Computed values

- WMnB in Pnma: r2SCAN with spin-orbit coupling in second variation r2SCAN m$_{orb}$ at the site with the largest local moment 0.061 μB
- TaMnNi2 in I-4m2: r2SCAN with spin-orbit coupling in second variation r2SCAN m$_{orb}$ at the site with the largest local moment -0.026 μB
- cubic rubidium thallium iron fluoride (Rb$_2$TlFeF$_6$) in Fm$\bar{3}$m: r2SCAN with spin-orbit coupling in second variation r2SCAN m$_{orb}$ at the site with the largest local moment 0.010 μB